First-principles data

Task: estimate the DFT-r2SCAN result for MgZr3N (Pmmm).
Answer: volume of the unit cell 95.66 Å³ and number of atoms in the cell 5

Task: estimate the DFT-r2SCAN result for PdIn (P2_13, no. 198).
Answer: unit cell volume 143.0 Å³, number of atoms in the cell 8 and volume per atom 17.87 Å³

Task: estimate the DFT-PBEsol result for CaLu2AlO (P4/mmm, no. 123).
Answer: cell volume V 97.66 Å³ and number of formula units Z 1

Task: estimate the PET-OMAD-S (machine-learned potential) result for MgNi2Al (P4/mmm, no. 123).
Answer: cell volume (4 atoms) 50.14 Å³